DFT results

Within WC, AlGaS2Te (Cc, monoclinic) (remark: doubtful: it includes the strain energy of another functional's geometry) is found to have an energy relative to the Pmm2 ordering of 0.019 meV/atom.